Th₃Al₅ (space group P-62m, #189) by the learned potential PET-MAD, at its own relaxed structure and not DFT's => volume, as a learned potential alone relaxes it 23.98 Å³ per atom, formation energy, as a learned potential alone relaxes it -0.396 eV per atom, energy above rivals, as a learned potential alone relaxes it 46 meV per atom
Na₄WO₄Te (space group I4₁/amd, #141) by the learned potential PET-MAD, at its own relaxed structure and not DFT's => volume, as a learned potential alone relaxes it 23.68 Å³ per atom, formation energy, as a learned potential alone relaxes it -1.887 eV per atom, energy above rivals, as a learned potential alone relaxes it 99 meV per atom
CaY₄P₄ (space group I4/mmm, #139) by a learned potential, which relaxed it where DFT didn't => volume, as a learned potential alone relaxes it 24.77 Å³ per atom, formation energy, as a learned potential alone relaxes it -1.600 eV per atom, energy above rivals, as a learned potential alone relaxes it 42 meV per atom
KGdCuI5 (space group C2/c) by the learned potential PET-OMATPES, at its own relaxed structure and not DFT's => volume, as a learned potential alone relaxes it 42.24 Å³ per atom, formation energy, as a learned potential alone relaxes it -1.282 eV per atom, energy above rivals, as a learned potential alone relaxes it 46 meV per atom